DFT results

| Crystal | Space group | Case | Method | Remark | Moment within spheres of topmost atoms (Co) [μB] |
|---|---|---|---|---|---|
| (001)-oriented orthorhombic ErCoSi surface | Pnma, #62 | terminated by Er over Si | r2SCAN meta-GGA | 4f moments left out | 0.12 |